Calculated properties

double perovskite MgO$_{6}$Sr$_{2}$U, point defect $\mathrm{Mg_{U}}$ by DFT-HSE06 → trap level E$_{t}$ − E$_{v}$ (−/3−) 1.94 eV, trap depth E$_{c}$ − E$_{t}$ (−/3−) 2.10 eV, trap level E$_{t}$ − E$_{v}$ (3−/4−) 2.05 eV, trap depth E$_{c}$ − E$_{t}$ (3−/4−) 1.99 eV
Mg$_{4}$N$_{4}$Zr [P-1], point defect $\mathrm{Mg_{Zr}}$ by DFT-HSE06 → trap level E$_{t}$ − E$_{v}$ (3+/2+) 0.19 eV, trap depth E$_{c}$ − E$_{t}$ (3+/2+) 2.21 eV, trap level E$_{t}$ − E$_{v}$ (2+/−) 0.88 eV, trap depth E$_{c}$ − E$_{t}$ (2+/−) 1.53 eV, trap level E$_{t}$ − E$_{v}$ (−/2−) 1.28 eV, trap depth E$_{c}$ − E$_{t}$ (−/2−) 1.13 eV